DFT results

Compound; Space group; System; Theory; Surface energy γ [J/m^2]
hexagonal PtAuAg₂(112̄0); No. 187; slab thickness = 5.6 Å; EAM (force field); 1.4